DFT results

When Al₂FeCr₄O in P3̄m1, No. 164 is calculated with SevenNet-0 (machine-learned potential) (remark: doubtful: it relaxed to a cell whose proportions differ from the given one's by over 8%), the cell volume per atom is 12.0 Å3/atom.
We ran r²SCAN on high-pressure clinoenstatite (magnesium metasilicate) in C2/c, No. 15 and found that its me* (DOS) is 0.43 mₑ, its effective density of states in the conduction band at 300 K is 7e+18 cm^-3, its energy of the next conduction band above the lowest one is 3.11 eV, its valence-band hole effective mass is 2.7 mₑ, its m*_DOS,h is 5.2 mₑ and its valence band effective density of states Nv at 300 K is 3e+20 cm^-3.
We ran r2SCAN+rVV10 with HSE06 band edges on VS₂/1L-antimonene (remark: this method failed a lab check: a barrier's change between two contacts, against spectra) and found that its ΦBn is 1.43 eV and its ΦBp is 0.0424 eV.
We ran PBEsol on Al₂Ga₃PAs₄ in R3m, No. 160 and found that its lowest zone-center optical phonon frequency (negative if imaginary) is 45.44 cm^-1.
We ran PBEsol on SnGeSi₂O₈ in P1, No. 1 and found that its cell volume per atom is 16.5 Å3/atom.
We ran r2SCAN+rVV10 on a WSi₂(110) (I4/mmm)/BN(0001) (P6₃/mmc) junction (remark: this method failed a lab check: work of separation) and found that its W_sep is 0.45 J m-2.
When NbV2Si6 in C222 is calculated with rev-vdW-DF2 (remark: doubtful: it includes the strain energy of another functional's geometry), the formation energy from the elements is -0.41 eV per atom.
We ran HSE06 on Sc₂Y₃SiTe₅ in C2/m, No. 12 (-1.6% biaxial strain in the (010) plane) and found that its calculated band-gap energy is 0.00 eV.